[r2SCAN+D3(BJ)] NbTaO2Br4I2 (space group Cm), uniaxially strained by -0.8% along [001]: strain energy per atom = 0.087 meV atom⁻¹, σ_uniaxial (tensile > 0) = -0.128 GPa
[r2SCAN+U+rVV10 shifted to the HSE06 gap] VTl2KCl6 (space group R-3): direct absorption onset at α = 1 μm⁻¹ = 3.61 eV, theoretical blueshift of the absorption onset from the bandgap = 0.84 eV, direct absorption onset at α = 10 μm⁻¹ = 4.81 eV, direct absorption coefficient at 589 nm = 0.00 per μm, ideal solar cell efficiency for a 0.5 μm thick absorber with direct absorption only = 1.9 %
[DFT-r2SCAN] BaGeN2 (space group Cmce), at a temperature of 300 K: median phonon mean free path for heat conduction = 16 nm, median heat-carrier speed = 2.4 km/s, median heat-carrier lifetime = 6.8 ps
[DFT-PBEsol] YNbO4 (yttrium orthoniobate) (space group P2/c), uniaxially strained by +1.2% along [100]: strain energy per atom = 1.269 meV atom⁻¹, σ_uniaxial (tensile > 0) = 2.836 GPa
[DFT-r2SCAN] Pd7Mn (space group Cmmm): density of electronic states at εF = 0.88 per eV per atom
[DFT-r2SCAN] InNbO4 (indium orthoniobate) (space group Pnc2) (remark: signs depend on the cell's orientation): piezoelectric tensor component e15 = 0.38 C m⁻², piezoelectric tensor component e24 = 2.07 C m⁻², piezoelectric tensor component e31 = 0.45 C m⁻², piezoelectric tensor component e32 = 0.59 C m⁻², piezoelectric tensor component e33 = 1.15 C m⁻²
[DFT-r2SCAN] YV2Al20 (space group Fd-3m): shear elastic modulus = 63.4 GPa, modulus of elasticity = 157 GPa, Poisson ratio (ν) = 0.24, theoretical density = 3.25 g/cm³, bulk modulus under hydrostatic loading = 101 GPa, universal elastic anisotropy index = 0.06
[RPA+ on r2SCAN's orbitals] GaInAs2, diffusion of interstitial Cu, ordered zinc-blende, q = +1 (remark: The lowest form's or the saddle's largest moves, in the smaller cell and then in HSE06, add up to over 0.8 Å, so HSE06's value is less sure): migration barrier in the (0 0 1) plane = 0.32 eV
[r2SCAN+rVV10] AlSiTe3 (space group P-31m), at a temperature of 300 K: median speed of the phonons responsible for heat conduction along the hardest heat-flow direction = 1.3 km/s, median phonon scattering time for heat-carrying modes in the direction of poorest heat conduction = 52 ps
[DFT-r2SCAN] CaH2P2O7 (space group C2/c), neutral Ca vacancy, Ca-rich: ΔEf = 12.4 eV
[r2SCAN + SOC] MgPtB2O6 (space group R-3), electrons: Seebeck coefficient S at T = 900 K and doping concentration 1e+18 cm⁻³ = -869 μV K⁻¹, Seebeck coefficient S at T = 900 K and doping concentration 1e+19 cm⁻³ = -671 μV K⁻¹, Seebeck coefficient S at T = 900 K and doping concentration 1e+20 cm⁻³ = -472 μV K⁻¹, Seebeck coefficient S at T = 900 K and doping concentration 1e+21 cm⁻³ = -273 μV K⁻¹
[WC] Pt2Al3 (space group P-3m1): electronic density of states near the Fermi level (within about 0.2 eV) = 0.174 states/eV per atom
[DFT-r2SCAN] TaNiB2 (space group Pnma): N(EF) including spin-orbit coupling = 0.21 per eV per atom, atomization energy per atom with SOC = 6.79 eV per atom
[r2SCAN + SOC] CH4LiO3P (space group P21/c), holes (remark: The holes are so heavy that they may hop rather than move in bands, which the calculation assumes): (PF/τ)_max (300 K) = 10 ×10¹⁰ W/(m K² s), (PF/τ)_max (600 K) = 14 ×10¹⁰ W/(m K² s), (PF/τ)_max (900 K) = 15 ×10¹⁰ W/(m K² s)
[r2SCAN+rVV10] AuBa5P (space group P21/m): formation enthalpy = -0.6 eV per atom
[HSE06 + SOC] Zn2GeTe4 (space group I-42m): thermopower of the undoped material at 600 K assuming DOS-proportional scattering = -308 μV K⁻¹, thermopower of the undoped material at 900 K assuming DOS-proportional scattering = -174 μV K⁻¹